With GGA-PBEsol, we obtain for BiLi2NaI6 in R3 (+1.5% biaxial strain in the (0001) plane) a static dielectric constant of 12.8.
Calculations on V2MgO6 in C2/m (+1.6% biaxial strain in the (001) plane) with r²SCAN (remark: doubtful: this method may have relaxed the cell to another structure than the given one) yield a static dielectric constant of 11.8.
Calculations on Ba2SiSe3S in P2_1/m with r2SCAN and r2SCAN+rVV10 yield a static dielectric constant of 16.3.
With GGA-PBEsol, we obtain for Al5InAs6 in C222 a static dielectric constant of 12.3.
Calculations on SnCaBa in Pnma with r²SCAN yield a static dielectric constant of 26.0.
Calculations on InAgCs2Cl6 double perovskite with r2SCAN+D3(BJ) yield a static dielectric constant of 8.0.
Calculations on ceria (CeO2) in Fm-3m with r²SCAN yield a static dielectric constant of 28.5. When CeO2 (Fm-3m) is measured, the static permittivity is 26 (cubic).
With r2SCAN and r2SCAN+rVV10, we obtain for Cs2Se3 in Cmc2_1 a static dielectric constant of 7.5.
Calculations on C10H16Li4N2O10 in P-1 with r2SCAN and r2SCAN+rVV10 yield a static dielectric constant of 4.3.
Calculations on V5K3O14 in P31m with r²SCAN yield a static dielectric constant of 17.7.
Calculations on CsZn2BO3Cl2 in R32 with GGA-PBEsol yield a static dielectric constant of 5.0.
Calculations on corundum-type In2O3 in R-3c (-0.75% biaxial strain in the (11-20) plane) with r²SCAN yield a static dielectric constant of 11.9.